DFT results

At the r2SCAN+rVV10 level, the (11-1) surface plane of Sr6Nb2O11 [P1] (remark: may be polar) shows a specific surface energy of 1.24 J m-2. At the r²SCAN level, the (10-10) surface plane of Fe4Co [P-3m1] (t_film = 6.3 Å) (remark: doubtful) shows a specific surface energy of -0.11 J m-2. At the r²SCAN level, the (010) surface of ZrSi2 [Fddd] (ending in Si over Zr) shows a specific surface energy of 1.42 J m-2. At the r²SCAN level, the (100) surface plane of Eu2Ge [Pnma] (Eu-terminated, with Eu and 2 Ge beneath) shows a specific surface energy of 0.74 J m-2. At the r²SCAN level, the (10-1) surface of NiGa16TiSn6O40 [P1] (no spin) shows a specific surface energy of 1.04 J m-2. At the r²SCAN level, the (100) surface plane of Sc2IrGa8 [P4/mmm] shows a specific surface energy of 1.15 J m-2. According to r²SCAN, the (102) surface plane of chalcopyrite Ga0.5Al0.5As has a specific surface energy of 0.79 J m-2. At the r²SCAN level, the (001) surface plane of LaPt2Si [Cmcm] shows a specific surface energy of 1.17 J m-2.